Calculated properties

With r2SCAN, we obtain for ordered Sn₀.₇₅Ge₀.₂₅ (space group P-4, #81) a volume per atom of 33.0 Å³ per atom. With r2SCAN, we obtain for Hf₂Ni₃ (space group I4/mmm, #139) a volume per atom of 14.7 Å³ per atom.